Within r2SCAN+U, K14Fe4O13 [P2_1/c, no. 14] is found to have a shear elastic modulus of 21.5 GPa, an E-modulus of 55.7 GPa, a ν of 0.30, a mass density of 2.82 g/cm³, a bulk modulus B of 45.4 GPa and a universal anisotropy factor A_U of 0.13. LiFeSiO4 [R3] was studied in r2SCAN+U, where its shear elastic modulus equals 35 GPa and its E-modulus equals 93 GPa. Within r2SCAN+rVV10, NaZn(OH)3·3H2O [P-1, no. 2] is found to have a shear elastic modulus of 11.4 GPa, an E-modulus of 30.6 GPa, a ν of 0.34, a mass density of 2.27 g/cm³, a bulk modulus B of 29.6 GPa and a universal anisotropy factor A_U of 1.2. Within DFT-r2SCAN, Pa3Ru7P4 [C2/m, no. 12] is found to have a shear elastic modulus of 91 GPa and an E-modulus of 241 GPa. Within DFT-r2SCAN, FeCo4Al3 [Im-3m] is found to have a shear elastic modulus of 96 GPa and an E-modulus of 249 GPa. Within DFT-r2SCAN, AuAs2 [C2/c] is found to have a shear elastic modulus of 22.6 GPa, an E-modulus of 61.3 GPa, a ν of 0.35, a mass density of 8.78 g/cm³, a bulk modulus B of 57.6 GPa and a universal anisotropy factor A_U of 2.6. Y2RuCuC [P4/mmm] was studied in DFT-r2SCAN, where its shear elastic modulus equals 59.3 GPa, its E-modulus equals 152 GPa, its ν equals 0.28, its mass density equals 6.30 g/cm³, its bulk modulus B equals 113 GPa and its universal anisotropy factor A_U equals 2.3. NpS2Cl2 [C2/m, no. 12] was studied in r2SCAN+rVV10, where its shear elastic modulus equals 10.3 GPa, its E-modulus equals 26.2 GPa, its ν equals 0.28, its mass density equals 4.69 g/cm³, its bulk modulus B equals 17.3 GPa and its universal anisotropy factor A_U equals 1.2.